r2SCAN meta-GGA run on Mg3Au4Ga2 (C2/m) finished: absorption of a small sphere in water (400 to 700 nm) = 13 μm²/μm³, absorption of a small sphere in water (700 to 1350 nm) = 3.2 μm²/μm³
r2SCAN meta-GGA run on Y2ThSi4 (Immm) finished: states at the Fermi level per eV per atom of its element (Y 4d) = 0.47, states at the Fermi level per eV per atom of its element (Th 6d) = 0.35, states at the Fermi level per eV per atom of its element (Th 5f) = 0.33, states at the Fermi level per eV per atom of its element (Si 3p) = 0.15
r2SCAN meta-GGA run on ordered Ba2.5Ca0.5Au2 (C2/m) finished: elastic constant (C44) = 10.8 GPa, elastic constant (C55) = 7.6 GPa, elastic constant (C66) = 8.0 GPa, elastic constant (C15) = 3.5 GPa, elastic constant (C25) = -1.5 GPa, elastic constant (C35) = -0.9 GPa
r2SCAN meta-GGA run on MgSeO3 (Pnma) finished: highest polar longitudinal frequency = 823 cm-1
MACE-MPA-0 (machine-learned potential) run on AlSb (P63/mmc), +2% biaxial strain in the (0001) plane finished: lowest optical phonon at the zone centre (negative if imaginary) = 93.35 cm⁻¹
r2SCAN meta-GGA run on HfNbCN (P3m1), (11-20) facet, d_slab = 4.7 Å finished: mean distance to the nearest neighbour = 2.067 Å, distance between the film's outermost nuclei = 3.089 Å, shortest distance between two atoms = 1.987 Å
r2SCAN+rVV10 run on CoAsS(010)/InN(10-10) finished: work of separation = 1.42 J/m², shortest distance across = 1.71 Å, interface dipole = 0.69 eV
HSE06 hybrid DFT run on TlIO4 (I41/a) finished: computed band gap = 3.75 eV
r2SCAN meta-GGA run on SrSc4Ag5 (P4/mmm) finished: resistivity times mean free path along worst axis = 29.0 ×10⁻¹⁶ Ω m²
PBEsol+DMFT run on Mn6GaGe (P-6m2) finished: largest lasting moment of a d shell in the paramagnet = 3.188 μB, largest instantaneous moment of a d shell = 3.439 μB
r2SCAN meta-GGA run on Sc2TcBe (Fm-3m) finished: shear modulus = 47 GPa, Young's modulus = 124 GPa
r2SCAN+U run on Rb2NpO4 (I4/mmm) finished: volume = 18.6 Å³ per atom
r2SCAN meta-GGA run on InOF (Fddd) finished: strongest Raman line = 277 cm-1, strongest Raman line percent of area = 36, strongest Raman line efficiency = 15 ×10⁻⁹ per cm per sr, total Raman efficiency = 40 ×10⁻⁹ per cm per sr, mean electronic permittivity = 3.47
r2SCAN meta-GGA run on Ti4Co7Ge6 (Im-3m) (remark: metallic, and in good metals electrons carry most of the heat) finished: bulk over shear modulus = 1.62, longitudinal sound speed = 6.36 km/s, transverse sound speed = 3.70 km/s, mean sound speed = 4.10 km/s, Debye temperature = 520 K, minimum lattice thermal conductivity = 1.4 W/(m K)
DFT-LDA run on LaYIn6 (P4/mmm), substitutional strontium impurity at the lanthanum site (Sr_La), on 1 of 4 sublattice sites (remark: doubtful: it includes the strain energy of another functional's geometry) finished: substitution energy = 0.71 eV
r2SCAN meta-GGA run on LiTlPu2S4 (Cmcm) finished: sizes of spin moments (with spin-orbit coupling, Pu) = 4.54 μB
DFT (PBEsol) run on MnNi3Ga2 (P-3m1), 120° spiral magnetic order finished: mean distance to the nearest neighbour = 2.446 Å
r2SCAN+rVV10 run on Ba2(CN2)BrCl (Cm) finished: gap slope with pressure = 90.7 meV/GPa, computed gap slope with log volume = -3.40 eV, hydrostatic bulk modulus = 37.5 GPa
r2SCAN with HSE06 band edges run on 2H-GaAs, interstitial arsenic (As_i) finished: unpaired electrons (charge +1) = 0.00, unpaired electrons (charge 0) = 1, unpaired electrons (charge -1) = 0.00
r2SCAN+U run on Na2Ce3Br8 (P1) finished: net magnetic moment = 0.46 μB per atom
r2SCAN meta-GGA run on Ag3BiCd2O6 (C2/m) finished: percent change of axes for 1 percent of volume (a) = 0.43, percent change of axes for 1 percent of volume (b) = 0.46, percent change of axes for 1 percent of volume (c) = 0.07
r2SCAN meta-GGA run on Fr2TlYF6 (Fm-3m) finished: distance to the next valence band = 2.02 eV
RPA, on RPBE's structures run on Rh2Bi (Pnma), (001) facet, sites: 1 finished: adsorption energy of OH in the RPA = 0.08 eV
r2SCAN+U+rVV10 shifted to the HSE06 gap run on KAgMoCl6 (P-31c) finished: computed onset above band gap = 0.20 eV, onset of direct absorption at 10 per μm = 1.47 eV, direct absorption at 589 nm = 1.3 per μm, efficiency of an ideal solar cell 0.5 μm thick by direct absorption = 22.8 %